{"compound": "Ga2NP", "space_group": "R3m", "method": "PBE", "volume [Å³ per atom]": 16.2}
{"compound": "TlScSe2", "space_group": "I4/mcm", "method": "r²SCAN", "hole mass (harmonic mean over directions) [m_e]": 0.682}